Calculated properties

HSE06 predicts that HfSnS4 in P-4m2 has a theoretical direct band gap of 2.024 eV.

r2SCAN+U predicts that Ba4Mn3HfO12 in R-3m has an E_above_hull of 0.0 meV per atom, a mass density of 6.75 g/cm3 and a formation enthalpy with spin-orbit coupling of -2.859 eV per atom.

r²SCAN gives a neutral vacancy on the O sublattice in ordered Ge0.5Si0.5O2 in P3_121 (site 6c at 0.11 0.7 0.28, O-rich) an energy of formation of 4.31 eV.

r²SCAN gives Mn3AgN in P-4m2 an E_f of -0.33 eV per atom.

LDA predicts that a La atom occupying a Hf lattice site in Hf2S in P6_3/mmc (1 in 16) (remark: doubtful: it includes the strain energy of another functional's geometry) has a substitution energy of 1.59 eV.

RS-DDH gives BaHgO2 in R-3m a theoretical E_gap of 4.76 eV.

r2SCAN+rVV10 with HSE06 band edges predicts that a Cd-on-Hg antisite defect in ordered Hg0.25Cd0.75Se in Pmn2_1 (in the growth that favours it most) has a formation energy for EF in the middle of the band gap of -0.09 eV.

r²SCAN predicts that CaSc2Co9 in R-3m has a minimum Co–Co interatomic distance of 2.40 Å, a nearest-neighbour Sc–Co distance of 2.82 Å and a nearest-neighbour Ca–Co distance of 2.86 Å.

r²SCAN predicts that Tm3B5O12 in Pmna has a Tm 5d orbital occupancy per atom of 1.2, a band center ε_5d − E_VBM of occupied Tm states of -3.19 eV, a B 2p orbital occupancy per atom of 1.0, a band center ε_2p − E_VBM of occupied B states of -5.47 eV, an O 2p orbital occupancy per atom of 4.9 and a band center ε_2p − E_VBM of occupied O states of -3.12 eV.

r2SCAN with HSE06 band edges gives a F atom occupying an O lattice site in Sr2CoTaO6 in Fm-3m a number of unpaired electrons in the +1 charge state of 0.00 and a number of unpaired electrons in the 0 charge state of 1.

PBEsol + spin-orbit coupling predicts that Ba2BiSb2 in Immm has a Tc (μ* = 0.10) of 4.1 K and a Tc (μ* = 0.16) of 2.5 K.

r²SCAN gives Sr5Pd2Ga in I4/mcm a ρλ product along the least favorable axis of 56.1 ×10⁻¹⁶ Ω m².

r²SCAN gives the N–Zr complex (N_O–Zr_Sc) in cubic Sc2O3 a binding energy of the complex for (N_O-Zr_Sc)^{•••} formed from N_O^{••} + Zr_Sc^{•} (isolated defects minus complex) of -0.65 eV, a binding energy of the complex for (N_O-Zr_Sc)^{••} formed from N_O^{•} + Zr_Sc^{•} (isolated defects minus complex) of -0.21 eV, a binding energy of the complex for (N_O-Zr_Sc)^{•} formed from N_O^{×} + Zr_Sc^{•} (isolated defects minus complex) of 0.09 eV, a binding energy of the complex for (N_O-Zr_Sc)^{×} formed from N_O′ + Zr_Sc^{•} (isolated defects minus complex) of 0.60 eV and a binding energy of the complex for (N_O-Zr_Sc)′′ formed from N_O′ + Zr_Sc′ (isolated defects minus complex) of 0.09 eV.

r2SCAN+rVV10 predicts that CuPt2F12 in P-1 (at 300 K) has a cubic-to-harmonic force ratio in percent at classical thermal displacements of 17, a percentage share of four-phonon interactions in the scattering of heat-conducting phonons of 13 and a Wigner coherence term as a percentage of total κL of 10.

r²SCAN predicts that Al3NPAs in Imm2 (-3% biaxial strain in the (001) plane) has a volume per atom of 16.6 Å3/atom.

r²SCAN predicts that VCoGa in P6_3/mmc has a volume per atom of 12.2 Å3/atom.